Calculated properties

C₁₂H₉CdN₃O₄ (P1̄) by r²SCAN+rVV10 => Cd 4d orbital occupancy per atom 10, occupied Cd 4d band center relative to the valence band maximum -6.07 eV, C 2p orbital occupancy per atom 2.6, occupied C 2p band center relative to the valence band maximum -4.96 eV, O 2p orbital occupancy per atom 4.8, occupied O 2p band center relative to the valence band maximum -2.77 eV
Ca6SbAs3 (Cmc21) by r²SCAN+rVV10 => Sb 5s orbital occupancy per atom 1.8, occupied Sb 5s band center relative to the valence band maximum -7.85 eV, Sb 5p orbital occupancy per atom 4.9, occupied Sb 5p band center relative to the valence band maximum -0.82 eV, As 4s orbital occupancy per atom 1.8, occupied As 4s band center relative to the valence band maximum -9.69 eV
CoSnSe₃ (P2₁/m) by r²SCAN+rVV10 => Co 3d orbital occupancy per atom 7.7, barycentre of the filled part of the Co 3d band referenced to the Fermi energy -1.71 eV, Sn 5s orbital occupancy per atom 1.6, barycentre of the filled part of the Sn 5s band referenced to the Fermi energy -6.76 eV, Sn 5p orbital occupancy per atom 2.0, Se 4p orbital occupancy per atom 4.4
Ca₅Y (P4/mmm) by r2SCAN => Y 4d orbital occupancy per atom 2.2, barycentre of the filled part of the Y 4d band referenced to the Fermi energy -0.62 eV
La₃Co₇Al₂ (R3̄m) by r2SCAN => Al 3p orbital occupancy per atom 2.3, barycentre of the filled part of the Al 3p band referenced to the Fermi energy -3.25 eV
Ac2MnCrO6 (Cmmm) by r²SCAN+U => Ac 5f orbital occupancy per atom 0.4, barycentre of the filled part of the Ac 5f band referenced to the Fermi energy -3.99 eV, O 2p orbital occupancy per atom 4.9, barycentre of the filled part of the O 2p band referenced to the Fermi energy -4.01 eV
Sr₂Pd₃Cu (P6₃/mmc) by r2SCAN => Pd 4d orbital occupancy per atom 9.6, barycentre of the filled part of the Pd 4d band referenced to the Fermi energy -2.76 eV, Cu 3d orbital occupancy per atom 9.8, barycentre of the filled part of the Cu 3d band referenced to the Fermi energy -2.56 eV
ScZrNiSi₂ (C2/m) by r2SCAN => Si 3p orbital occupancy per atom 3.1, barycentre of the filled part of the Si 3p band referenced to the Fermi energy -3.25 eV
Pb₆(BAs₄O₁₆)(AsO₄) (P4̄) by r2SCAN => Pb 6s orbital occupancy per atom 1.9, occupied Pb 6s band center relative to the valence band maximum -5.08 eV, Pb 6p orbital occupancy per atom 0.8, occupied Pb 6p band center relative to the valence band maximum -3.18 eV, B 2p orbital occupancy per atom 1.0, occupied B 2p band center relative to the valence band maximum -6.67 eV
Y₂ThSi₄ (Immm) by r2SCAN => Si 3p orbital occupancy per atom 2.8, barycentre of the filled part of the Si 3p band referenced to the Fermi energy -3.65 eV
BaRuGa₃ (Cm) by r2SCAN => Ga 4p orbital occupancy per atom 2.2, barycentre of the filled part of the Ga 4p band referenced to the Fermi energy -2.74 eV
ScRh4B4 (P42/nmc) by r2SCAN => Sc 3d orbital occupancy per atom 1.6, barycentre of the filled part of the Sc 3d band referenced to the Fermi energy -2.71 eV, Rh 4d orbital occupancy per atom 8.1, barycentre of the filled part of the Rh 4d band referenced to the Fermi energy -3.70 eV, B 2p orbital occupancy per atom 2.5, barycentre of the filled part of the B 2p band referenced to the Fermi energy -4.93 eV
SrPa₂Se₅ (I4/mcm) by r²SCAN+rVV10 => Pa 6d orbital occupancy per atom 2.6, Pa 5f orbital occupancy per atom 1.8, barycentre of the filled part of the Pa 5f band referenced to the Fermi energy -1.72 eV, Se 4p orbital occupancy per atom 4.5, barycentre of the filled part of the Se 4p band referenced to the Fermi energy -3.52 eV
RbLaO₂ (P6₃/mmc) by r2SCAN => Rb 4p orbital occupancy per atom 5.9, occupied Rb 4p band center relative to the valence band maximum -10.10 eV, La 5d orbital occupancy per atom 1.2, occupied La 5d band center relative to the valence band maximum -1.36 eV, La 4f orbital occupancy per atom 0.2, occupied La 4f band center relative to the valence band maximum -0.55 eV
RhPdSn (P6₃/mmc) by r2SCAN => Rh 4d orbital occupancy per atom 8.5, barycentre of the filled part of the Rh 4d band referenced to the Fermi energy -2.38 eV, Pd 4d orbital occupancy per atom 9.3, barycentre of the filled part of the Pd 4d band referenced to the Fermi energy -2.88 eV, Sn 5s orbital occupancy per atom 1.3, barycentre of the filled part of the Sn 5s band referenced to the Fermi energy -8.26 eV
Ca2GaAlO5 (Ima2) by r2SCAN => Ga 4s orbital occupancy per atom 0.5, occupied Ga 4s band center relative to the valence band maximum -6.16 eV, Ga 4p orbital occupancy per atom 0.8, occupied Ga 4p band center relative to the valence band maximum -3.85 eV, Al 3p orbital occupancy per atom 0.7, occupied Al 3p band center relative to the valence band maximum -4.04 eV
Ti₃Zn₄Al₂ (C2/m) by r2SCAN => Ti 3d orbital occupancy per atom 3.1, barycentre of the filled part of the Ti 3d band referenced to the Fermi energy -1.41 eV, Zn 3d orbital occupancy per atom 9.9, barycentre of the filled part of the Zn 3d band referenced to the Fermi energy -7.51 eV, Al 3p orbital occupancy per atom 3.1, barycentre of the filled part of the Al 3p band referenced to the Fermi energy -3.03 eV
K₂AgCu₃F₁₂ (Cm) by r2SCAN => K 3p orbital occupancy per atom 6.0, barycentre of the filled part of the K 3p band referenced to the Fermi energy -11.78 eV, Ag 4d orbital occupancy per atom 9.3, barycentre of the filled part of the Ag 4d band referenced to the Fermi energy -3.20 eV, Cu 3d orbital occupancy per atom 8.8, barycentre of the filled part of the Cu 3d band referenced to the Fermi energy -3.94 eV
MoIr₅ (P6̄2m) by r2SCAN => Mo 4d orbital occupancy per atom 5.2, barycentre of the filled part of the Mo 4d band referenced to the Fermi energy -3.53 eV, Ir 5d orbital occupancy per atom 7.8, barycentre of the filled part of the Ir 5d band referenced to the Fermi energy -4.02 eV
Y₂InSn₃ (Cmmm) by r2SCAN => Y 4d orbital occupancy per atom 2.3, barycentre of the filled part of the Y 4d band referenced to the Fermi energy -2.25 eV, In 5s orbital occupancy per atom 1.2, barycentre of the filled part of the In 5s band referenced to the Fermi energy -5.42 eV, In 5p orbital occupancy per atom 1.9, barycentre of the filled part of the In 5p band referenced to the Fermi energy -3.32 eV
Pb2Al2Si2O9 (Pbcn) by r2SCAN => Si 3p orbital occupancy per atom 0.9, occupied Si 3p band center relative to the valence band maximum -5.20 eV, O 2p orbital occupancy per atom 5.1, occupied O 2p band center relative to the valence band maximum -3.17 eV
SrAu3Be (P4/nmm) by r2SCAN => Au 5d orbital occupancy per atom 9.7, barycentre of the filled part of the Au 5d band referenced to the Fermi energy -4.67 eV
ScMgZr₂N (P4/mmm) by r2SCAN => Sc 3d orbital occupancy per atom 1.9, barycentre of the filled part of the Sc 3d band referenced to the Fermi energy -1.66 eV, Zr 4d orbital occupancy per atom 3.1, barycentre of the filled part of the Zr 4d band referenced to the Fermi energy -1.76 eV, N 2p orbital occupancy per atom 4.1, barycentre of the filled part of the N 2p band referenced to the Fermi energy -4.70 eV
Cd2TeSe (P3m1) by r²SCAN+rVV10 => Se 4p orbital occupancy per atom 5.2, occupied Se 4p band center relative to the valence band maximum -2.48 eV